DFT results

At the r2SCAN level, WCoSi [Pnma, no. 62] shows a C11 of 427 GPa, a C12 of 225 GPa, a C13 of 145 GPa, a C22 of 396 GPa, a C23 of 227 GPa and a C33 of 455 GPa.
According to PBEsol, Pb3Si2C3 [Fmm2, no. 42] has a frequency of the lowest Γ-point optical mode (negative values denote imaginary frequencies) of -152.0 cm^-1.